TASK predicts that Sc4HfZr3Ir4Co4 in P-43m (remark: another spin order may be lower) has a magnetic moment per formula unit of 4.27 μB.

DFT-r2SCAN predicts that Nb3V2Ge in P4_2/mmc (remark: the magnetic order is undecided) has a total magnetic moment of 0.00 μB/formula unit.

r2SCAN+U+rVV10 gives Tl2VBr4F2 in I4/mmm a magnetic moment of 0.00 μB per formula unit.

DFT-PBEsol gives SrRuO3 in Pnma a total magnetic moment of 0.00 μB per formula unit.

DFT-r2SCAN predicts that RbScCuN2 in P-4m2 (remark: another spin order may be lower) has a net magnetic moment of 0.95 μB per formula unit.

DFT-r2SCAN predicts that AuTh2N2 in P-3m1 has a magnetic moment per formula unit of 0.00 μB.

DFT (LDA) predicts that Fe4STe3 in I4mm (remark: another spin order may be lower) has a M_tot per f.u. of 7.02 μB.

DFT-r2SCAN predicts that Sr5MgNb36O96 in C2 has a net magnetic moment of 0.00 μB per formula unit.

r2SCAN+rVV10 gives Mo2Zn2C in P-3m1 a total magnetic moment of 0.00 μB/formula unit.

PBE+U predicts that Li4Mg8Gd in C2/m has a net magnetic moment of 0.00 μB per formula unit.

DFT-r2SCAN predicts that Sc6CAs2 in P21/c has a magnetic moment of 1.64 μB per formula unit.

r2SCAN+rVV10 predicts that AgFe2GaTe4 in I-42m has a magnetic moment of 0.00 μB/formula unit.

r2SCAN+rVV10 predicts that CdZn2BeTe4 in Pmc2_1 has a net moment of 0.00 μB/formula unit.

r2SCAN+rVV10 predicts that KYBe4N4 in I4/mcm has a total magnetic moment of 0.00 μB per formula unit.

DFT-PBEsol predicts that alpha-Ti3SiC2 has a total magnetic moment per formula unit of 0.00 μB.

r2SCAN+rVV10 predicts that Ba3In4O9 in R32 has a total spin moment per formula unit of 0.00 μB.

r2SCAN+rVV10 predicts that Ca4IrN3 in C2/m has a total magnetic moment of 0.00 μB/formula unit.

DFT-r2SCAN gives Zn2GeO3 in R3c a M_tot of 0.00 μB per formula unit.

r2SCAN+D4 predicts that ScNbSe2I5 in F222 has a magnetic moment of 0.00 μB per formula unit.

r2SCAN+rVV10 gives BiAl4Sn3P4S20Br in P1 a M_tot per f.u. of 0.00 μB.

DFT-r2SCAN predicts that HoNiAl in P-62m (remark: 4f moments left out) has a net magnetic moment of 0.00 μB/formula unit.

DFT-r2SCAN predicts that CoVWN4 in P2/m has a M_tot per f.u. of 0.00 μB.

AM05 gives PbV3Ge4 in Amm2 (remark: another spin order may be lower) a net magnetic moment of 1.01 μB/formula unit.

DFT-r2SCAN gives W3Al in Pm-3n a net moment per formula unit of 0.00 μB.

rVV10 predicts that V2TiReS8 in Pmm2 (remark: another spin order may be lower) has a net moment per formula unit of 1.15 μB.

DFT-r2SCAN gives LiZn2AlTe4 in I-42m a magnetic moment of 0.00 μB/formula unit.

DFT-r2SCAN predicts that Sr7In3O2 in I4/mmm has a magnetic moment per formula unit of 0.00 μB.

r2SCAN+rVV10 predicts that ZrCl3 in P63/mcm has a net magnetic moment of 0.1 μB per formula unit.

HSEsol gives Na2Be2AsP in P4mm a M_tot of 0.00 μB per formula unit.

DFT-r2SCAN predicts that Na2MgGeO4 in I-4 has a total magnetic moment of 0.00 μB/formula unit.

r2SCAN+U predicts that La4CuZnRh2O12 in P-1 has a net moment per formula unit of 3.0 μB.

DFT-r2SCAN gives Rb2AuBi in Cmcm a net magnetic moment of 0.00 μB per formula unit.